Calculated properties

CrUBr6 [C2/m] was studied in r2SCAN+U+rVV10, where its layer thickness d (between outermost atomic centres) equals 3.70 Å, its relaxation strain of the exfoliated layer equals 0.0 %, its interlayer spacing in the crystal equals 5.72 Å and its nearest atom-pair distance across the interlayer gap equals 3.88 Å.

monoclinic In2VCl2F2 [C2/m] was studied in r2SCAN+U+rVV10, where its layer thickness d (between outermost atomic centres) equals 3.68 Å, its interlayer spacing in the crystal equals 6.73 Å and its nearest atom-pair distance across the interlayer gap equals 3.72 Å.

rhombohedral Ti3TaTe8 [R-3m] was studied in r2SCAN+rVV10, where its layer thickness d (between outermost atomic centres) equals 3.48 Å, its relaxation strain of the exfoliated layer equals 0.0 %, its interlayer spacing in the crystal equals 6.93 Å and its nearest atom-pair distance across the interlayer gap equals 4.07 Å.